| Compound | Symmetry | Method | Result |
|---|---|---|---|
| FeNbN2 | P6_3/mmc | DFT-r2SCAN | unit cell volume 80.24 Å³; number of formula units Z 2; volume per atom 10.03 Å³ |
| MoWO5 | I4mm | PET-OMat-S (machine-learned potential) | conventional cell volume 261.4 Å³; number of atoms in the cell 14 |
| Ni2AgAl5 | Imm2 | SevenNet-l3i5 (machine-learned potential) | cell volume V (16 atoms) 229.5 Å³ |
| Pt8Al | I4/mmm | vdW-DF-C09 | cell volume (18 atoms) 269.1 Å³ |
| Ca3IrO6 | P2_1/c | DFT-r2SCAN | unit-cell volume 255.2 Å³; number of formula units Z 2; volume per atom 12.76 Å³ |
| MnNi3Se2S2 | Cmm2 | DFT-r2SCAN | cell volume V (Z = 2) 283.3 Å³; volume per atom 17.71 Å³ |
| MgZn4Te5 | R3m | HSE06+D3 | volume of the unit cell (hexagonal axes) 852.9 Å³; number of atoms in the cell 30; volume per atom 28.43 Å³ |
| GeSiCSn | Cc | DFT-r2SCAN | volume of the conventional unit cell (Z = 4) 285.6 Å³ |
| LiZnN (lithium zinc nitride) | F-43m | BLYP | unit-cell volume (12 atoms) 123.7 Å³; volume per atom 10.31 Å³ |
| Pd2S3 | Pmmn | vdW-DF-cx | unit-cell volume 209.8 Å³; number of atoms in the cell 10 |
| ZnCdTa2O7 | Imma | MACE-MPA-0 (machine-learned potential) | cell volume 567.6 Å³; number of formula units Z 4; volume per atom 12.90 Å³ |
| marcasite chromium diantimonide | - | DFT-PBEsol | volume of the unit cell 128.4 Å³; number of atoms in the cell 6; volume per atom 21.40 Å³ |
| Heusler TiNi2Al | - | DFT-r2SCAN | unit-cell volume (Z = 4) 200.0 Å³; volume per atom 12.50 Å³ |
| Sb4S5Te | C2/m | HSE03 | cell volume 692.3 Å³; number of formula units Z 2; volume per atom 34.62 Å³ |
| TaVGa | Imma | r2SCAN+SOC | unit cell volume 181.0 Å³; number of formula units Z 4 |
| In2PSb | I-42d | optB88-vdW | unit cell volume 504.1 Å³; number of atoms in the cell 16 |